Computed values

Task: estimate the PBEsol+DMFT result for orthorhombic intermetallic Hf3Ti2In (space group Cmmm, No. 65).
Answer: largest long-lived d-shell local moment in the paramagnetic state 0.241 Bohr magnetons, largest equal-time local magnetic moment of any d shell 1.649 Bohr magnetons and quasiparticle mass enhancement 1.122

Q: What does r²SCAN+rVV10 give for orthorhombic intermetallic BaSr2Pd2 (space group Cmc21, No. 36)?
A: The energy above the hull (EAH) is 36 meV/atom, the cohesive energy per atom is 3.47 eV/atom and the density is 5.18 g/cm³.

Q: What does r²SCAN+rVV10 give for amorphous 79Al2O3-21B2O3 (mol%) (remark: a learned potential made the glass)?
A: The density is 2.999 g/cm³, the elastic modulus (E) is 147.091 GPa, the avg. CN of cations is 4.354, the mean bond distance is 1.755 angstrom and the formation energy is -3.063 eV/atom.

Q: What does r²SCAN give for the (10-13) face of hexagonal HfCrB4 (hafnium chromium boride) (space group P6/mmm, No. 191)?
A: The surface energy is 3.03 J/m².